Simulation summary

1. V15Al [Pm-3m, No. 221]: r2SCAN (remark: metallic, and in good metals electrons carry most of the heat) bulk over shear modulus 2.98, longitudinal sound speed 6.09 km/s, transverse sound speed 2.93 km/s, mean sound speed 3.30 km/s, Debye temperature 412 K, minimum lattice thermal conductivity 1.2 W/(m K)
2. ZnZr3 [Pmmn, No. 59]: SevenNet-l3i5 (machine-learned potential) lowest optical phonon at the zone centre (negative if imaginary) 28.13 cm⁻¹
3. Ba2MgB6O12 [R-3], Cr on Mg's site: r²SCAN with HSE06 band edges (remark: further charges may be stable) transition level above valence band (-2/-3) 6.76 eV, transition level below conduction band (-2/-3) 0.43 eV
4. BaGa4O7 [Pmn2_1, No. 31]: r2SCAN electron density of states mass 0.36 m_e, effective density of conduction states at 300 K 5.4e+18 per cm³, distance to the next conduction band 1.01 eV, hole mass 5.0 m_e, hole density of states mass 6.3 m_e, effective density of valence states at 300 K 4e+20 per cm³
5. Pd15Sn4Bi [P4/mmm, No. 123]: r2SCAN mean Bader charge (Pd) -0.28 e, mean Bader charge (Sn) 0.86 e, mean Bader charge (Bi) 0.69 e
6. NiRu3P2 [Pmc2_1, No. 26]: r2SCAN energy of formation -0.42 eV/atom
7. Tl2SrPbO6 [R3]: r2SCAN energy above hull 41 meV/atom, cohesive energy 3.90 eV/atom, density 8.77 g/cm³, formation energy with spin-orbit coupling -1.273 eV/atom
8. BaSr3As3 [P2_13, No. 198]: r²SCAN+rVV10 nearest neighbours (Sr–As) 3.12 Å, nearest neighbours (Ba–As) 3.21 Å
9. V4WMn5 [P4/mmm, No. 123]: r2SCAN states at the Fermi level per eV per atom of its element (V 3d) 0.44, states at the Fermi level per eV per atom of its element (W 5d) 0.93, states at the Fermi level per eV per atom of its element (Mn 3d) 0.43
10. Sc4SeS5 [C2/m, No. 12], antisite selenium on the sulfur sublattice, 4i site, fractional coordinates 0.34, 0, 0.67, growth regime where this defect forms most readily: r²SCAN with HSE06 band edges (remark: further charges may be stable) formation energy with Fermi level at valence band top (charge 0) -0.05 eV
11. Ta2WMo2Si3 [Ibam, No. 72]: r2SCAN elastic constant (C11) 468 GPa, elastic constant (C12) 164 GPa, elastic constant (C13) 150 GPa, elastic constant (C22) 458 GPa, elastic constant (C23) 144 GPa, elastic constant (C33) 405 GPa
12. K2TlBiI6 [R3]: r²SCAN+rVV10 field gradient Vzz (Tl) 2.62 ×10²¹ V/m², field gradient's asymmetry (Tl) 0.00, field gradient Vzz (Bi) 0.178 ×10²¹ V/m², field gradient's asymmetry (Bi) 0.00, quadrupole coupling size (Bi) 1.81 MHz, highest NQR line (Bi) 0.302 MHz
13. TiNbMnFe [P4mm, No. 99]: r2SCAN energy of formation -0.07 eV/atom
14. Y8Ga3Se4S [R-3m]: r2SCAN mean Bader basin volume (Y) 16.5 Å³, mean Bader basin volume (Ga) 33.9 Å³, mean Bader basin volume (Se) 32.2 Å³, mean Bader basin volume (S) 29.0 Å³
15. Gd2Re3Os [P6_3/mmc, No. 194]: r2SCAN bulk modulus 207 GPa
16. C [Fd-3m], Sn on C's site next to interstitial C: HSE06 (remark: Sn_C–C_i(0) may not be converged; Sn_C–C_i(-1) may not be converged) transition level above valence band (0/-1) 3.09 eV, transition level below conduction band (0/-1) 2.21 eV